First-principles data

With r2SCAN+U, we obtain for VOF (space group #62) a m_e* of 2.50 m_0.

With r2SCAN meta-GGA, we obtain for a (001) slab of SrNi2P4 (space group #70) (terminated by 2 P, with Ni beneath) an electron work function of 5.35 eV.

With r2SCAN+U+rVV10, we obtain for Ca3VBr8 (space group #166) an energy above the convex hull of 17 meV atom⁻¹ and a calculated density of 3.66 g/cm3.

Calculations on KBiP2S6 (space group P21) with HSE06 hybrid DFT yield an optical permittivity ε_opt of 5.24, a refractive index of 2.29, an optical anisotropy Δn of 0.157, a sub-bandgap reflectance of 0.153 and a high-frequency polarizability α_∞ of 35.1 Å³ per formula unit.

With r2SCAN+rVV10 shifted to the HSE06 gap, we obtain for Ag2WS4 (space group #111) a theoretical E_onset − E_g of 0.42 eV, a direct absorption edge (α = 10 μm⁻¹) of 2.90 eV, an optical absorption coefficient for vertical transitions at a wavelength of 589 nm of 0.00 per μm and an ideal PCE at 0.5 μm absorber thickness (direct transitions only) of 13.1 %.

Calculations on Bi2Sn5S8 (space group #164) with HSE06 hybrid DFT yield a theoretical monolayer band gap of 0.25 eV.

Calculations on SrYAgTe3 (space group P21/m) with r2SCAN+rVV10 yield an energy above the convex hull of 0.0 meV atom⁻¹, an E_coh of 4.26 eV per atom, a calculated density of 5.89 g/cm3 and a SOC-corrected formation energy of -1.420 eV per atom.

With r2SCAN meta-GGA, we obtain for BaNi6Ga12 (space group #166) an occupation n_4p per Ga atom of 2.2 and a centroid of the occupied Ga 4p PDOS (E_F = 0) of -4.16 eV.